First-principles data

Formula, Space group, observed, Functional, Remark, Result
dihafnium silicide, "P63/mmc, no. 194", "Hf2Si (C16, I4/mcm): density 11.7 g/cm³ (X-ray density)", r²SCAN, -, crystal density 11.71 g cm⁻³; energy above the lowest-energy combination of other phases 299 meV/atom; cohesive energy 6.29 eV atom⁻¹; D(EF) 0.26 per eV per atom
SrGe, Pnma, -, r²SCAN, -, crystal density 4.65 g cm⁻³; energy above the lowest-energy combination of other phases 15 meV/atom; cohesive energy 3.54 eV atom⁻¹; D(EF) 0.23 per eV per atom
IrVO5 (iridium vanadium oxide), "C2/c, no. 15", -, r2SCAN+U, -, crystal density 5.86 g cm⁻³; energy above the lowest-energy combination of other phases 54 meV/atom; D(EF) 0.11 per eV per atom
A15 Ti3Pt, -, -, r²SCAN, -, crystal density 8.82 g cm⁻³; energy above the lowest-energy combination of other phases -117 meV/atom; cohesive energy 5.63 eV atom⁻¹; D(EF) 0.71 per eV per atom
La-Hg-Bi compound LaHg2Bi, "P4/mmm, no. 123", -, r2SCAN+rVV10, -, crystal density 11.22 g cm⁻³; cohesive energy 2.67 eV atom⁻¹; D(EF) 0.36 per eV per atom
a-GeSbS (atomic ratio Ge:Sb:S = 21:29:50), -, -, r2SCAN+rVV10, a learned potential made the glass, volumetric mass density 4.10 g cm⁻³
In5GaAs6 (indium gallium arsenide), "P31m, no. 157", -, r²SCAN, -, crystal density 5.511 g cm⁻³; average nearest-neighbour interatomic distance 2.565 angstrom; lattice parameter along the a axis 7.372 angstrom; cell parameter along the c axis 6.999 angstrom; mean bond length between the As site and its 4 nearest neighbours 2.614 angstrom
Mg2W3O8 (magnesium tungsten oxide), "P63mc, no. 186", -, r2SCAN+U, -, crystal density 8.40 g cm⁻³; energy above the lowest-energy combination of other phases 81 meV/atom
Nb2VSe4Te2, "P3m1, no. 156", -, r2SCAN+rVV10, -, crystal density 6.150 g cm⁻³; average nearest-neighbour interatomic distance 2.637 angstrom; lattice parameter along the a axis 3.503 angstrom; cell parameter along the c axis 20.53 angstrom; mean bond length between the V site and its 6 nearest neighbours 2.689 angstrom
Pb-Sn compound Pb3Sn2, "Cmcm, no. 63", -, r²SCAN, -, crystal density 9.42 g cm⁻³; cohesive energy 2.91 eV atom⁻¹; D(EF) 0.441 per eV per atom
wurtzite zinc oxide, "P63mc, no. 186", "density 5.68 g/cm³ (zincite, specific gravity), cohesive energy 3.75 eV per atom (hexagonal, atomization energy at 0 K)", r²SCAN, -, crystal density 5.72 g cm⁻³; cohesive energy 3.79 eV atom⁻¹
calcium digermanide, "P-3m1, no. 164", -, r²SCAN, -, crystal density 4.46 g cm⁻³; cohesive energy 3.82 eV atom⁻¹; D(EF) 0.109 per eV per atom
AlSiTe3, P-31m, -, r2SCAN+rVV10, -, crystal density 4.97 g cm⁻³; energy above the lowest-energy combination of other phases -14 meV/atom; cohesive energy 3.52 eV atom⁻¹
Rb2AuSbS4, Pbcm, -, r2SCAN+rVV10, -, crystal density 4.27 g cm⁻³
Zr4Mn4Si7 (zirconium manganese silicide), "I4/mmm, no. 139", -, r²SCAN, -, crystal density 5.84 g cm⁻³
Ta4Cu, I4/m, -, r²SCAN, -, crystal density 15.39 g cm⁻³; average nearest-neighbour interatomic distance 2.770 angstrom; lattice parameter along the a axis 7.067 angstrom; cell parameter along the c axis 3.403 angstrom; mean bond length between the Cu site and its 8 nearest neighbours 2.770 angstrom
YSnVS5 (yttrium tin vanadium sulfide), "C2/m, no. 12", -, r2SCAN+rVV10, -, crystal density 3.86 g cm⁻³; energy above the lowest-energy combination of other phases 84 meV/atom; cohesive energy 4.78 eV atom⁻¹
amorphous Ge35Te34S31, -, -, r2SCAN+rVV10, a learned potential made the glass, volumetric mass density 4.32 g cm⁻³
Li2Zr5N7, I4/mmm, -, GGA-PBEsol, -, crystal density 5.93 g cm⁻³; energy above the lowest-energy combination of other phases 72 meV/atom; D(EF) 0.07 per eV per atom
Ti5In2Sb (titanium indium antimonide), "I4/mmm, no. 139", -, r²SCAN, -, crystal density 6.70 g cm⁻³; energy above the lowest-energy combination of other phases 12 meV/atom; cohesive energy 4.19 eV atom⁻¹; D(EF) 0.80 per eV per atom
Hf2IrPdSnAs, "R3m, no. 160", -, r²SCAN, -, crystal density 11.76 g cm⁻³; energy above the lowest-energy combination of other phases 43 meV/atom; cohesive energy 5.89 eV atom⁻¹
Sn3S5 (tin sulfide), "C2/m, no. 12", -, r2SCAN+rVV10, -, crystal density 4.19 g cm⁻³; energy above the lowest-energy combination of other phases 33 meV/atom; cohesive energy 3.71 eV atom⁻¹
"non-crystalline Fe–Co–Ta–B (38 at.% Fe, 20 at.% Co, 13 at.% Ta and 29 at.% B)", -, -, r²SCAN, a learned potential made the glass, mass per unit volume 9.453 g cm⁻³; formation energy -0.058 eV atom⁻¹
Ni-Pt compound Ni2Pt3, "I4/mmm, no. 139", -, r²SCAN, -, crystal density 17.19 g cm⁻³; energy above the lowest-energy combination of other phases 3 meV/atom; cohesive energy 5.39 eV atom⁻¹; D(EF) 0.89 per eV per atom